Calculations on C₂InSiZr₄ in P6̄m2 with DFT (r2SCAN) yield a cell volume of 138.6 Å³ and a number of atoms in the cell of 8.
Calculations on CuInO₂ in Pna2₁ with DFT-PBE yield a cell volume (16 atoms) of 284.2 Å³.
Calculations on As₂Be₃PRbZn in Pmm2 with mBEEF yield a cell volume (8 atoms) of 149.9 Å³.
With DFT (r2SCAN), we obtain for Cs2Pb2S3 in Cm a cell volume of 538.7 Å³ and a number of atoms in the cell of 14.
With DFT (r2SCAN), we obtain for Ir₃V in Pm3̄m a cell volume of 55.28 Å³, a number of formula units Z of 1 and a volume per atom of 13.82 Å³.
Calculations on Bi₂O₈SbV in I4̄ with MACE-MPA-0+D3(BJ) (machine-learned potential) yield a cell volume (Z = 2) of 320.8 Å³.
Calculations on MoRu3 in P63/mmc with DFT-PBE yield a cell volume of 113.8 Å³ and a number of formula units Z of 2.
With hybrid DFT (HSE06), we obtain for Mo₄NbW in P3m1 a cell volume of 94.87 Å³ and a number of formula units Z of 1.